Calculated properties

We ran r2SCAN+rVV10 on orthorhombic CeAm3As4 (No. 65) and found that its energy above hull is 2 meV/atom, its cohesive energy is 4.48 eV/atom, its states at Fermi level is 1.03 per eV per atom, its unenhanced Sommerfeld coefficient is 19.44 mJ/(mol K²) and its density is 9.30 g/cm³.

We ran r²SCAN on monoclinic BaPd3P2 (No. 12) and found that its energy above hull is 49 meV/atom, its cohesive energy is 4.30 eV/atom, its states at Fermi level is 0.42 per eV per atom, its unenhanced Sommerfeld coefficient is 5.94 mJ/(mol K²) and its density is 7.77 g/cm³.

We ran r²SCAN on Ti8O2N3 (C2/m) and found that its energy above hull is 73 meV/atom, its cohesive energy is 6.22 eV/atom, its states at Fermi level is 0.57 per eV per atom, its unenhanced Sommerfeld coefficient is 17.6 mJ/(mol K²) and its density is 5.10 g/cm³.

When monoclinic PtV2Se6 (No. 12) is calculated with r2SCAN+rVV10, the energy above hull is 27 meV/atom, the cohesive energy is 4.27 eV/atom, the states at Fermi level is 0.34 per eV per atom, the unenhanced Sommerfeld coefficient is 7.29 mJ/(mol K²), the density is 6.84 g/cm³ and the formation energy with spin-orbit coupling is -0.690 eV/atom.

When tetragonal ScNi2Ge2 (No. 129) is calculated with r²SCAN, the energy above hull is 39 meV/atom, the cohesive energy is 4.81 eV/atom, the states at Fermi level is 0.56 per eV per atom, the unenhanced Sommerfeld coefficient is 6.55 mJ/(mol K²) and the density is 6.92 g/cm³.

When monoclinic Ba2SrTcO6 (No. 14) is calculated with r²SCAN, the energy above hull is 0.0 meV/atom, the cohesive energy is 5.50 eV/atom, the states at Fermi level is 0.18 per eV per atom, the unenhanced Sommerfeld coefficient is 4.2 mJ/(mol K²) and the density is 5.92 g/cm³.

When rhombohedral ordered PdIn0.25Al0.75 (No. 146) is calculated with r²SCAN, the energy above hull is 44 meV/atom, the cohesive energy is 4.49 eV/atom, the states at Fermi level is 0.27 per eV per atom, the unenhanced Sommerfeld coefficient is 1.28 mJ/(mol K²) and the density is 8.42 g/cm³.

We ran r²SCAN on La3Mg3Ni2 (C2/m) and found that its energy above hull is 22 meV/atom, its cohesive energy is 3.47 eV/atom, its states at Fermi level is 0.72 per eV per atom, its unenhanced Sommerfeld coefficient is 13.52 mJ/(mol K²) and its density is 4.99 g/cm³.

When Ni6Sn2Si (P-62m) is calculated with r²SCAN, the energy above hull is 86 meV/atom, the cohesive energy is 4.57 eV/atom, the states at Fermi level is 0.26 per eV per atom, the unenhanced Sommerfeld coefficient is 5.49 mJ/(mol K²), the density is 8.67 g/cm³ and the formation energy with spin-orbit coupling is -0.227 eV/atom.

When monoclinic CaPd3Bi2 (No. 12) is calculated with r²SCAN, the energy above hull is 19 meV/atom, the cohesive energy is 3.68 eV/atom, the states at Fermi level is 0.41 per eV per atom, the unenhanced Sommerfeld coefficient is 5.76 mJ/(mol K²), the density is 9.81 g/cm³ and the formation energy with spin-orbit coupling is -0.477 eV/atom.

We ran r²SCAN on orthorhombic Y2Pt9Al (No. 65) and found that its energy above hull is 43 meV/atom, its cohesive energy is 6.15 eV/atom, its states at Fermi level is 0.49 per eV per atom, its unenhanced Sommerfeld coefficient is 14.0 mJ/(mol K²), its density is 15.21 g/cm³ and its formation energy with spin-orbit coupling is -0.880 eV/atom.

We ran r²SCAN on CoPt4Cu2 (Cmmm) and found that its energy above hull is 92 meV/atom, its cohesive energy is 5.11 eV/atom, its states at Fermi level is 0.69 per eV per atom, its unenhanced Sommerfeld coefficient is 11.34 mJ/(mol K²), its density is 16.59 g/cm³ and its formation energy with spin-orbit coupling is -0.069 eV/atom.

We ran r²SCAN on orthorhombic Ti4IrN2 (No. 63) and found that its energy above hull is 43 meV/atom, its cohesive energy is 6.52 eV/atom, its states at Fermi level is 0.39 per eV per atom, its unenhanced Sommerfeld coefficient is 6.37 mJ/(mol K²), its density is 7.90 g/cm³ and its formation energy with spin-orbit coupling is -1.455 eV/atom.

When orthorhombic SrMg5Zn2 (No. 71) is calculated with r²SCAN, the energy above hull is 0.0 meV/atom, the cohesive energy is 1.79 eV/atom, the states at Fermi level is 0.44 per eV per atom, the unenhanced Sommerfeld coefficient is 8.40 mJ/(mol K²) and the density is 2.97 g/cm³.

When cubic PdPtZn2 (No. 225) is calculated with r²SCAN, the energy above hull is 20 meV/atom, the cohesive energy is 3.79 eV/atom, the states at Fermi level is 0.35 per eV per atom, the unenhanced Sommerfeld coefficient is 3.32 mJ/(mol K²), the density is 12.8 g/cm³ and the formation energy with spin-orbit coupling is -0.586 eV/atom.

We ran r2SCAN+rVV10 on orthorhombic La3SnTe2 (No. 71) and found that its energy above hull is 0.0 meV/atom, its cohesive energy is 5.13 eV/atom, its states at Fermi level is 0.37 per eV per atom, its unenhanced Sommerfeld coefficient is 5.16 mJ/(mol K²), its density is 6.34 g/cm³ and its formation energy with spin-orbit coupling is -1.602 eV/atom.

When tetragonal Mg2CrPt9 (No. 123) is calculated with r²SCAN, the energy above hull is 0.0 meV/atom, the cohesive energy is 5.37 eV/atom, the states at Fermi level is 0.92 per eV per atom, the unenhanced Sommerfeld coefficient is 25.9 mJ/(mol K²), the density is 17.08 g/cm³ and the formation energy with spin-orbit coupling is -0.509 eV/atom.

When Sc4Rh2PdAg (R-3m) is calculated with r²SCAN, the energy above hull is 31 meV/atom, the cohesive energy is 5.05 eV/atom, the states at Fermi level is 0.57 per eV per atom, the unenhanced Sommerfeld coefficient is 10.72 mJ/(mol K²) and the density is 7.05 g/cm³.

We ran r²SCAN on tetragonal La5Ru2Sn (No. 140) and found that its energy above hull is 30 meV/atom, its cohesive energy is 4.92 eV/atom, its states at Fermi level is 1.06 per eV per atom, its unenhanced Sommerfeld coefficient is 20.08 mJ/(mol K²), its density is 7.30 g/cm³ and its formation energy with spin-orbit coupling is -0.485 eV/atom.

We ran r²SCAN on hexagonal Ca5Rh19P12 (No. 189) and found that its energy above hull is 0.0 meV/atom, its cohesive energy is 5.32 eV/atom, its states at Fermi level is 0.59 per eV per atom, its unenhanced Sommerfeld coefficient is 50.4 mJ/(mol K²) and its density is 7.83 g/cm³.

When orthorhombic CaCu2P4 (No. 70) is calculated with r²SCAN, the energy above hull is 35 meV/atom, the cohesive energy is 3.84 eV/atom, the states at Fermi level is 0.13 per eV per atom, the unenhanced Sommerfeld coefficient is 2.17 mJ/(mol K²) and the density is 3.95 g/cm³.

When hexagonal SrMgSn (No. 186) is calculated with r²SCAN, the energy above hull is 51 meV/atom, the cohesive energy is 2.87 eV/atom, the states at Fermi level is 0.05 per eV per atom, the unenhanced Sommerfeld coefficient is 0.39 mJ/(mol K²), the density is 4.28 g/cm³ and the formation energy with spin-orbit coupling is -0.617 eV/atom.

We ran r²SCAN on monoclinic Ti4Nb2C3As3 (No. 15) and found that its energy above hull is 0.0 meV/atom, its cohesive energy is 6.21 eV/atom, its states at Fermi level is 0.39 per eV per atom, its unenhanced Sommerfeld coefficient is 10.9 mJ/(mol K²) and its density is 6.49 g/cm³.

When CeAuPb (P63/mmc) is calculated with r²SCAN, the energy above hull is 109 meV/atom, the cohesive energy is 4.10 eV/atom, the states at Fermi level is 0.33 per eV per atom, the unenhanced Sommerfeld coefficient is 2.31 mJ/(mol K²), the density is 11.28 g/cm³ and the formation energy with spin-orbit coupling is -0.695 eV/atom.